Calculated properties

| Compound | Symmetry | Method | Remark | Result |
|---|---|---|---|---|
| CsZn2(BO3)Cl2 | R32 | r2SCAN meta-GGA | signs depend on the cell's orientation | ions' part of the Pockels coefficient (r11) -0.10 pm/V; ions' part of the Pockels coefficient (r41) 0.04 pm/V |
| Mg2TeS | R3m, No. 160 | r²SCAN and r²SCAN+rVV10 | signs depend on the cell's orientation | ions' part of the Pockels coefficient (r13) 0.14 pm/V; ions' part of the Pockels coefficient (r33) 1.46 pm/V; ions' part of the Pockels coefficient (r51) -0.28 pm/V; ions' part of the Pockels coefficient (r22) -0.45 pm/V |
| stannous chlorophosphate | Ama2, No. 40 | r2SCAN meta-GGA | signs depend on the cell's orientation | ions' part of the Pockels coefficient (r23) -5.35 pm/V; ions' part of the Pockels coefficient (r13) -2.34 pm/V; ions' part of the Pockels coefficient (r51) 1.34 pm/V; ions' part of the Pockels coefficient (r33) -1.15 pm/V; ions' part of the Pockels coefficient (r42) -0.18 pm/V |
| TiCu4Te4 | I-42m, No. 121 | r2SCAN meta-GGA | signs depend on the cell's orientation | ions' part of the Pockels coefficient (r63) -0.54 pm/V; ions' part of the Pockels coefficient (r41) -0.82 pm/V |